formula & symmetry & system & functional & remark & result \\
\hline
monoclinic LaTaO4 & P21/c & La vacancy & r2SCAN with HSE06 band edges & - & unpaired electrons (charge +3) 0.00; unpaired electrons (charge +2) 1; unpaired electrons (charge -3) 0.00 \\
NiFeS$_{4}$ & P2$_{1}$/c, no. 14 & T/K = 300 & r²SCAN & - & frequency below which heat is carried (50%) 111 cm-1; frequency below which heat is carried (90%) 255 cm-1 \\
AlVO$_{4}$ & C2/m, no. 12 & - & r²SCAN & - & energy above hull 11 meV/atom; cohesive energy 6.12 eV/atom; density 3.70 g/cm³ \\
Sc$_{2}$RhSi & Amm2, no. 38 & - & r²SCAN & - & shear modulus 42.2 GPa; Young's modulus 112 GPa; Poisson ratio 0.32; density 5.10 g/cm³; hydrostatic bulk modulus 97.4 GPa; universal anisotropy index 2.4 \\
TlAg$_{2}$CuF$_{6}$ & P-1, no. 2 & - & r2SCAN+U & - & largest spin moment within a sphere 0.78 μB \\
YAuP$_{2}$ & P4/nmm, no. 129 & - & r²SCAN & - & interband ε2 (0.5 eV) 14; interband ε2 (0.75 eV) 25; interband ε2 (1 eV) 16; interband ε2 (1.25 eV) 14; interband ε2 (1.5 eV) 13; interband ε2 (2 eV) 14 \\
Nb$_{4}$SnB$_{3}$ & P6$_{3}$/mmc, no. 194 & - & r²SCAN & - & volume 14.3 Å³/atom \\
CuBiOTe & P4/nmm, no. 129 & ε_[100] = -1.5%, uniaxial & r²SCAN & - & lowest optical phonon at the zone centre (negative if imaginary) 33.82 cm⁻¹ \\
TaPd12Au3 & P4/mmm & - & r²SCAN & - & electrons per atom (filled shells, Ta 5d) 3.6; band centre from the Fermi level (filled shells, Ta 5d) -3.49 eV; electrons per atom (filled shells, Pd 4d) 9.3; band centre from the Fermi level (filled shells, Pd 4d) -2.57 eV; electrons per atom (filled shells, Au 5d) 9.7; band centre from the Fermi level (filled shells, Au 5d) -3.97 eV \\
Sr3Ni2O6 & R-3c & (10-11) surface, ending in half a plane of Ni over O, from the bulk band edges & r2SCAN+U & - & surface ionization energy 5.05 eV \\
In$_{2}$Ga$_{4}$PSb$_{5}$ & P3m1, no. 156 & - & SevenNet-l3i5+D3(BJ) (machine-learned potential) & - & bulk modulus 42 GPa \\
alpha-FeP$_{4}$ & P2$_{1}$/c, no. 14 & V$_{P}$, site multiplicity 4, Wyckoff letter e, coordinates 0.35 0.11 0.15 & r2SCAN with HSE06 band edges & further charges may be stable & unpaired electrons (charge +1) 0.00; unpaired electrons (charge 0) 1; unpaired electrons (charge -1) 2; unpaired electrons (charge -2) 1 \\
scheelite-type NaIO$_{4}$ & - & - & r²SCAN & - & mean Bader charge (Na) 0.91 e; mean Bader charge (I) 3.41 e; mean Bader charge (O) -1.08 e \\
stannite Cu$_{2}$ZnGeSe$_{4}$ & - & P$_{Se}$, 1/16 substitution & PET-OMat-S (machine-learned potential) & - & substitution energy 0.62 eV \\
Rh2PtIn3 & P-3m1 & - & r²SCAN & - & mean Bader basin volume (Rh) 18.1 Å³; mean Bader basin volume (Pt) 20.6 Å³; mean Bader basin volume (In) 14.8 Å³ \\
Ba$_{2}$PdZn$_{3}$ & Fmmm, no. 69 & - & r²SCAN & - & width of hyperbolic range 0.00 eV; mean interband ε2 from 800 to 2500 nm 32 \\
Fr$_{2}$NaFeCl$_{6}$ (110) & Fm-3m, no. 225 & 11.0 Å thick film & HSE & - & surface electron affinity 4.77 eV \\
TiV2O4 & Imma & start: r²SCAN+U & G₀W₀@r2SCAN+U & - & splitting of the conduction edge between the spins by G0W0 from r2SCAN+U 0.21 eV; splitting of the valence edge between the spins by G0W0 from r2SCAN+U 0.22 eV \\
Cu2InGaTe4 & I-42m & - & HSE06 + SOC & - & undoped Seebeck coefficient (a, 300 K) -426 μV/K; undoped Seebeck coefficient (a, 600 K) -269 μV/K; undoped Seebeck coefficient (a, 900 K) -202 μV/K; undoped Seebeck coefficient (c, 300 K) -335 μV/K; undoped Seebeck coefficient (c, 600 K) -194 μV/K; undoped Seebeck coefficient (c, 900 K) -138 μV/K \\
P-62m CaP(10-10) on P-3m1 Ho2O2Se(01-11) & - & - & r2SCAN+rVV10 with HSE06 band edges & 4f levels left out & valence offset (film less substrate) 1.38 eV; conduction offset (film less substrate) -0.56 eV \\
Y$_{2}$(BF$_{4}$)F$_{5}$ & P2$_{1}$/m, no. 11 & - & r2SCAN+rVV10 & - & formation energy -3.96 eV/atom \\
ordered Mg$_{0.4}$Zn$_{0.6}$Se$_{0.2}$S$_{0.8}$ (1110) & I-4m2, no. 119 & outermost layer Mg$_{2}$Zn$_{3}$SeS$_{4}$, subsurface Mg$_{2}$Zn$_{3}$SeS$_{4}$, from the bulk band edges & HSE & - & surface ionization energy 6.84 eV \\
PdPt$_{3}$Ge$_{4}$ & Pm, no. 6 & - & PET-MAD-S 1.6 (machine-learned potential) & - & formation energy -0.46 eV/atom \\
Tl2Y2Te3Se & P3m1 & - & r2SCAN+rVV10 & - & field gradient Vzz (Se) -0.112 ×10²¹ V/m²; field gradient's asymmetry (Se) 0.00 \\